Simulation summary

We ran HSE06 with spin-orbit coupling on Br2 Lu2 Si1 (space group P-3m1) and found that its inversion energy by HSE06 (negative if inverted) is 0.88 eV, its band gap by HSE06 with spin-orbit coupling is 0.28 eV and its topological band gap by HSE06 is 0.00 eV.